First-principles data

Na2CuH3 [Cmce], strontium substitutional on sodium, 8f (0, 0.05, 0.15); r2SCAN with HSE06 band edges (remark: further charges may be stable); unpaired electrons (charge +1): 0.00; unpaired electrons (charge 0): 1
Co2NbSn [Fm-3m]; r2SCAN + SOC; orbital moments (spins along a, Co): 0.046 μB; orbital moments (spins along a, Nb): -0.011 μB
Ba2Ag4BiAs3 [P-4m2], neutral bismuth-on-arsenic antisite (5-fold site), cell size N_atoms = 30; DFT (PBEsol); density of states within about 0.4 eV of the Fermi level: 0.279 states/eV per atom
TeSe3O9 [Cc]; r2SCAN meta-GGA; elastic constant (C11): 45.1 GPa; elastic constant (C12): 6.0 GPa; elastic constant (C13): 21.5 GPa; elastic constant (C22): 34.0 GPa; elastic constant (C23): 11.8 GPa; elastic constant (C33): 55.6 GPa
Dy2Au2In [P4/mbm]; r2SCAN meta-GGA; shear modulus: 35.1 GPa; Young's modulus: 93.3 GPa; Poisson ratio: 0.33; density: 12 g/cm³; hydrostatic bulk modulus: 91.6 GPa; universal anisotropy index: 0.46
HfRhIrIn [I-4m2]; r2SCAN meta-GGA; plasma frequency: 4.95 eV; rms Fermi velocity: 8.24 ×10⁵ m/s; resistivity times mean free path: 16.8 ×10⁻¹⁶ Ω m²; lowest plasma frequency: 1.91 eV; highest plasma frequency: 8.14 eV; resistivity times mean free path along best axis: 6.29 ×10⁻¹⁶ Ω m²
Y5RhPt2 [Pbam]; r2SCAN meta-GGA; field gradient Vzz (Rh): -12.0 ×10²¹ V/m²; field gradient's asymmetry (Rh): 0.07
BGSe [Pc]; DFT (PBEsol); formation energy: -0.85 eV per atom
Fr2CsI3Cl6 [C2/m]; HSE06 hybrid DFT; energy of mixing from FrICl2 and CsICl2 in the R-3m structure: 0.127 meV/atom
Sc4BiSb2Te [P2/m]; r2SCAN+rVV10; permittivity at 633 nm (ε1): 9.7; permittivity at 633 nm (ε2): 12
Pd3Zn [I4/mmm]; HSE12s; calculated band gap: 0.00 eV
MgHg2Te3 [Imm2], at 6 gigapascals; DFT (PBEsol); calculated smallest direct gap: 0.523 eV